Formula; Space group; Functional; Result
HgPbSe; No. 156; LDA; unit cell volume (Z = 1) 78.21 Å³
TiNb; No. 227; LAK; "cell volume (Z = 8) 297.3 Å³; volume per atom 18.58 Å³"
Mo2CuAl; No. 123; PET-OMat-S (machine-learned potential); unit cell volume (4 atoms) 58.37 Å³
CsLiCl2; No. 115; r2SCAN+rVV10; "volume of the unit cell 431.4 Å³; number of formula units Z 4"
OsSiS; No. 31; r2SCAN+rVV10; "unit cell volume 90.84 Å³; number of formula units Z 2"
CeYCu4In2; No. 123; PBEsol; "unit cell volume 143.3 Å³; number of atoms in the cell 8; volume per atom 17.91 Å³"
LiNi2Ga; No. 225; r2SCAN; volume of the conventional unit cell (Z = 4) 178.4 Å³
LaYAl2O6; No. 123; PW91; cell volume V (10 atoms) 106.3 Å³
Mg2TaIr3; P-3m1; r2SCAN; unit cell volume (6 atoms) 90.78 Å³
In6Te2Se3S; No. 8; MACE-MPA-0+D3(BJ) (machine-learned potential); "cell volume (24 atoms) 754.3 Å³; volume per atom 31.43 Å³"
Mo3Co; Pm-3n; EAM (force field); volume of the unit cell (Z = 2) 122.7 Å³
SrCaZr2O6; P4/mmm; PBE; "volume of the unit cell 142.6 Å³; number of atoms in the cell 10; volume per atom 14.26 Å³"
Fr6H2BrCl3; No. 8; r2SCAN+SOC; "cell volume V 1032 Å³; number of atoms in the cell 24"
HgB2CGe; No. 31; rev-vdW-DF2; unit cell volume (10 atoms) 149.6 Å³
W3Ta2MoAl2; No. 6; HSE06; "volume of the conventional unit cell 126.7 Å³; number of formula units Z 1"
Cd3SeTe2; No. 164; r2SCAN; unit cell volume (6 atoms) 158.5 Å³
ordered Mo0.75W0.25Se1.5S0.5; No. 8; MACE-MPA-0+D3(BJ) (machine-learned potential); unit-cell volume (24 atoms) 476.9 Å³
HfSnS2Se2; No. 164; HSE06+D3(BJ); "conventional cell volume (6 atoms) 135.7 Å³; volume per atom 22.62 Å³"
Zr3O2; No. 167; r2SCAN; "conventional cell volume (hexagonal axes) 431.4 Å³; number of atoms in the cell 30"
Ag2Cd2P3S9; R32; HSE06; "volume of the unit cell (hexagonal axes, 96 atoms) 2474 Å³; volume per atom 25.77 Å³"
Li3VS3Se; No. 160; r2SCAN+SOC; unit cell volume (hexagonal axes, 24 atoms) 643.1 Å³
delta-Pd2Al3; No. 164; r2SCAN; "unit-cell volume 79.50 Å³; number of formula units Z 1"
ordered Na0.5Li0.5Ta0.5Nb0.5O3; No. 146; PET-MAD-S 1.6 (machine-learned potential); unit cell volume (hexagonal axes, 30 atoms) 340.0 Å³
NiAs-type CrSb; P63/mmc; PBE; "unit-cell volume (Z = 2) 82.38 Å³; volume per atom 20.59 Å³"
Ba4SSe3; P4/mmm; LDA; cell volume (8 atoms) 268.4 Å³
InGaAl2N4; No. 166; PET-OMAD-S+D3(BJ) (machine-learned potential); "volume of the conventional unit cell (hexagonal axes) 225.9 Å³; number of formula units Z 3"
CdMgZn3O5; No. 1; PET-OMAD-S (machine-learned potential); "cell volume 125.7 Å³; number of formula units Z 1"
BaScIn2; No. 123; PBEsol; "unit cell volume 111.9 Å³; number of formula units Z 1"
RbScCr4Te8; C2/m; r2SCAN; unit cell volume (28 atoms) 803.3 Å³
wurtz-stannite AgCd2GaS4; -; B3LYP; "volume of the unit cell 396.8 Å³; number of formula units Z 2"
PbSiP2; No. 160; vdW-DF-C09; unit cell volume (hexagonal axes, 12 atoms) 311.6 Å³
TlCNS; Pbcm; r2SCAN; "unit cell volume 345.5 Å³; number of atoms in the cell 16"